First-principles data

Crystal  Space group  Case  Theory  Remark  Result
SnGeSi4N8  Pm  -  HSE06@PBE  -  computed band gap 4.3 eV
Ce(001) deposited on Ti2N(101)  -  -  r2SCAN+rVV10  -  W_sep 2.98 J m⁻²; effective work of adhesion min(W_sep, 2γ_metal) 2.92 J m⁻²; angle of contact 0 °; interfacial separation 1.90 Å
Y3RhPd2In3  P-62m  -  DFT (r2SCAN)  -  indium electric field gradient (Vzz) -0.92 ×10²¹ V/m²; ηQ(In) 0.66; magnitude of the In quadrupole coupling constant 17.2 MHz; highest NQR transition frequency for In 2.76 MHz
C3H8ClNO4  P21/c  at p = 3 GPa  SCAN+rVV10  -  electron effective mass m* 1.32 m₀
MnAl5  P6322  -  DFT (r2SCAN)  -  manganese electric field gradient (Vzz) 1.35 ×10²¹ V/m²; ηQ(Mn) 0.03; magnitude of the Mn quadrupole coupling constant 10.7 MHz; highest NQR transition frequency for Mn 3.22 MHz
PrNi  Cmcm  -  DFT (r2SCAN)  -  bulk modulus 62 GPa
Y3PtTe  P21/m  -  r2SCAN+rVV10  -  mean Bader charge on yttrium atoms 1.37 e; mean Bader charge on platinum atoms -2.54 e; mean Bader charge on tellurium atoms -1.57 e
Mg3ZnO4  Pm-3m  evaluated at temperature T = 600 K  DFT (r2SCAN)  -  median heat-carrier MFP 49 nm; v_median of heat-carrying phonons 5.3 km/s; median τph (heat carriers) 6.6 ps
PtTe2  P63mc  -  r2SCAN+rVV10  -  occupation n_5d per Pt atom 8.7; mean energy of the filled platinum 5d states measured from the Fermi level -4.47 eV; occupation n_5s per Te atom 1.9; mean energy of the filled tellurium 5s states measured from the Fermi level -12.07 eV; occupation n_5p per Te atom 4.1; mean energy of the filled tellurium 5p states measured from the Fermi level -3.82 eV
C11H12O5  Cc  -  r2SCAN+rVV10  -  dNN(C–H) 1.08 Å; dNN(C–O) 1.21 Å; nearest-neighbour spacing d(C–C) 1.33 Å
Ca3Zn2Al4  C2/m  -  DFT (r2SCAN)  -  mean atoms-in-molecules (AIM) basin volume for Ca 14.4 Å3; mean atoms-in-molecules (AIM) basin volume for Zn 27.7 Å3; mean atoms-in-molecules (AIM) basin volume for Al 24.9 Å3
Tl2Fe(CO3)2  C2/m  -  r2SCAN+U+rVV10  -  mean Bader charge on thallium atoms 0.80 e; mean Bader charge on iron atoms 1.59 e; mean Bader charge on carbon atoms 2.34 e; mean Bader charge on oxygen atoms -1.31 e
AcMgSb2  Pbcm  -  optB86b-vdW  -  volume per atom 30 Å³/atom
V2WRh  P4/mmm  -  vdW-DF2  doubtful  avg. Fermi velocity vF 2.504 10⁵ m/s
Mg3ZnIn  C2/m  -  DFT (r2SCAN)  -  width of the hyperbolic frequency range 0.00 eV; average imaginary part of the interband relative permittivity (800–2500 nm) 63
Cs3Ru2Cl9  P63/mmc  -  hybrid DFT (HSE06)  -  computed Eg (direct) 1.88 eV; computed band-gap energy (incl. SOC) 1.82 eV
NbMnGa2  P4/mmm  -  DFT (r2SCAN)  metallic, and in good metals electrons carry most of the heat  ratio of bulk to shear moduli (K/G) 1.81; longitudinal speed of sound 5.43 km/s; S-wave velocity VS 3.06 km/s; average sound velocity 3.40 km/s; Debye temperature θD 408 K; κL,min 1.0 W/(m K)
Mg4ZnCdSe6  C2  -  hybrid DFT (HSE06)  -  volume per atom 21 Å³/atom
SrCaFeO4  I4mm  -  r2SCAN+U  -  elastic modulus c11 229 GPa; elastic modulus c12 70.4 GPa; elastic modulus c13 91.6 GPa; elastic modulus c33 242 GPa; elastic modulus c44 69.8 GPa; elastic modulus c66 80.1 GPa
ZnF2  Pa-3  -  DFT (r2SCAN)  -  conduction-band density-of-states effective mass 0.43 m₀; Nc at 300 K 7e+18 cm^-3; mh* 3.6 m₀; density of states effective mass of holes 7.1 m₀; effective density of states in the valence band at 300 K 4.7e+20 cm^-3; energy offset between the first and second valence bands 0.00 eV
TlCrF3  P4/mbm  -  r2SCAN+U  -  conduction-band density-of-states effective mass 1.2 m₀; Nc at 300 K 3.2e+19 cm^-3; energy difference from the first conduction band to the next with the same spin 0.00 eV; mh* 4.4 m₀; density of states effective mass of holes 7.4 m₀; effective density of states in the valence band at 300 K 5.1e+20 cm^-3
cubic Sc3InN(110) on cubic La2Hf2O7(110)  -  -  r2SCAN+rVV10  this method failed a lab check: work of separation  W_sep 1.32 J m⁻²
non-crystalline Ti55N19Zr14Y12  -  -  DFT (r2SCAN)  a learned potential made the glass; some cells are partly ordered; this method failed its lab check  thermal conductivity k at 300 K 3.67 W/(m K); electronic thermal conductivity at 300 K 3.13 W/(m K); phonon contribution to the thermal conductivity at 300 K 0.54 W/(m K)
ZnBe3Te4  P-43m  Al(Be)  hybrid DFT (HSE06)  -  E(1−/1+) - E_VBM 2.39 eV; E_CBM - E(1−/1+) 0.32 eV